Calculated properties

Task: estimate the LDA result for FeNi2S4 (C2/m).
Answer: conventional cell volume (14 atoms) 180.6 Å³ and volume per atom 12.90 Å³

Q: What does PBEsol give for Sc3AlO (P63/mmc)?
A: The conventional cell volume is 166.7 Å³ and the number of formula units Z is 2.

Task: estimate the PET-OMat-S (machine-learned potential) result for rhombohedral Cd$_{2}$SSe (R3m).
Answer: conventional cell volume (hexagonal axes, 12 atoms) 335.7 Å³

Task: estimate the r2SCAN+rVV10 result for rhombohedral TaTiCo$_{3}$Cu (R3m) (remark: doubtful: the cells may be in different spin or electronic states, so their differences needn't come from the stated change).
Answer: conventional cell volume (hexagonal axes, 18 atoms) 220.6 Å³

Task: estimate the PET-MAD-S 1.6 (machine-learned potential) result for orthorhombic CsPbF$_{2}$I (Pmmm).
Answer: conventional cell volume (Z = 2) 313.1 Å³

Q: What does r2SCAN+rVV10 give for Rb2TlTaS4 (I-4)?
A: The conventional cell volume (Z = 2) is 533.4 Å³.

Task: estimate the r2SCAN+rVV10 result for Er5As4Se (Immm).
Answer: conventional cell volume 465.2 Å³ and number of formula units Z 2

Q: What does PET-OMat-S (machine-learned potential) give for trigonal Al$_{3}$Ga$_{3}$N$_{4}$As$_{2}$ (P3m1)?
A: The conventional cell volume is 174.2 Å³ and the number of formula units Z is 1.